First-principles data

* Co$_3$Ga$_2$ in P4/mmm: r2SCAN+rVV10 (remark: the magnetic order is undecided) magnetic moment per formula unit 2.42 μB
* potassium hypochromate (K$_3$CrO$_4$) in I$\bar{4}$2m: r2SCAN meta-GGA (remark: other calculations of this phase find no net moment) magnetic moment per formula unit 1.00 μB